{"compound": "hexagonal Mo2SSe3", "space_group": "P-6m2, no. 187", "method": "GFN1-xTB (tight binding)", "remark": "doubtful: it relaxed to a cell whose proportions differ from the given one's by over 8%", "conventional cell volume [Å³]": 235.2, "number of formula units Z": 2, "volume per atom [Å³]": 19.60}
{"compound": "tetragonal Ga3PSb2", "space_group": "I-4m2, no. 119", "method": "r2SCAN+D3(BJ)-ATM", "unit cell volume [Å³]": 305.4, "number of atoms in the cell": 12, "volume per atom [Å³]": 25.45}
{"compound": "LaPt6B4", "space_group": "P6/mmm", "method": "DFT-LDA", "volume of the unit cell (11 atoms) [Å³]": 165.3, "volume per atom [Å³]": 15.03}
{"compound": "cubic FrMo2O6", "space_group": "Fd-3m, no. 227", "method": "r2SCAN+U", "cell volume (Z = 8) [Å³]": 1104}